With r2SCAN, we obtain for Ac2O6PtZn (P21/c, monoclinic) a calculated spin-orbit-corrected direct band-gap energy of 1.85 eV.

Calculations on AuSb5Sr8 (I-4, tetragonal) with r2SCAN+rVV10 yield a calculated spin-orbit-corrected direct band-gap energy of 0.85 eV.

Calculations on BaCs2Se4Sn2 (C2/m, monoclinic) with r2SCAN+rVV10 yield a calculated spin-orbit-corrected direct band-gap energy of 1.03 eV.

Calculations on CeSe4Tl4 (C2/m, monoclinic) with r2SCAN+rVV10 yield a calculated spin-orbit-corrected direct band-gap energy of 0.54 eV.

With r2SCAN+rVV10, we obtain for LaSe4SiTl (P21, monoclinic) a calculated spin-orbit-corrected direct band-gap energy of 2.23 eV.

Calculations on BiF3 (Cmcm, orthorhombic) with r2SCAN+rVV10 yield a calculated spin-orbit-corrected direct band-gap energy of 4.70 eV.

Calculations on H2I3La (C2/m, monoclinic) with r2SCAN+rVV10 yield a calculated spin-orbit-corrected direct band-gap energy of 2.48 eV.

With r2SCAN+rVV10, we obtain for CdCsLaTe3 (Cmcm, orthorhombic) a calculated spin-orbit-corrected direct band-gap energy of 1.90 eV.

Calculations on CuOTl (I-4m2, tetragonal) with r2SCAN yield a calculated spin-orbit-corrected direct band-gap energy of 0.94 eV.

With r2SCAN+rVV10, we obtain for Ba2NSbZn (P21/m, monoclinic) a calculated spin-orbit-corrected direct band-gap energy of 0.76 eV.

Calculations on AuF8H2K (C2/m, monoclinic) with r2SCAN yield a calculated spin-orbit-corrected direct band-gap energy of 2.72 eV.

Calculations on InS3Sb (Pnma, orthorhombic) with r2SCAN+rVV10 yield a calculated spin-orbit-corrected direct band-gap energy of 1.78 eV.

Calculations on BrF2HPb (P21/m, monoclinic) with r2SCAN yield a calculated spin-orbit-corrected direct band-gap energy of 3.28 eV.

Calculations on Cl6InNaTl2 (P21/c, monoclinic) with r2SCAN+rVV10 yield a calculated spin-orbit-corrected direct band-gap energy of 3.65 eV.

Calculations on BrClGa2Te2 (Cm, monoclinic) with r2SCAN+rVV10 yield a calculated spin-orbit-corrected direct band-gap energy of 1.47 eV.

With r2SCAN+rVV10, we obtain for HfTe2S6 (C2/m) a calculated spin-orbit-corrected direct band-gap energy of 1.07 eV.

Calculations on Bi4CaO9 (P2/c, monoclinic) with r2SCAN yield a calculated spin-orbit-corrected direct band-gap energy of 1.61 eV.

Calculations on MgO4Te (Pnc2, orthorhombic) with r2SCAN yield a calculated spin-orbit-corrected direct band-gap energy of 2.21 eV.

With r2SCAN+rVV10, we obtain for Br6Cs2MgSn (Fm-3m, cubic) a calculated spin-orbit-corrected direct band-gap energy of 3.04 eV.

Calculations on Mo3O12Rb2Th (C2/c, monoclinic) with r2SCAN yield a calculated spin-orbit-corrected direct band-gap energy of 3.99 eV.

Calculations on BaCdOTe (P63mc, hexagonal) with r2SCAN+rVV10 yield a calculated spin-orbit-corrected direct band-gap energy of 1.87 eV.

Calculations on Bi2Rh2ScTa (Pmn21, orthorhombic) with r2SCAN yield a calculated spin-orbit-corrected direct band-gap energy of 0.90 eV.

With r2SCAN+rVV10, we obtain for Cd2TeS (I-42d) a calculated spin-orbit-corrected direct band-gap energy of 1.06 eV.

Calculations on CaPb2I6 (R-3m) with r2SCAN+rVV10 yield a calculated spin-orbit-corrected direct band-gap energy of 1.85 eV.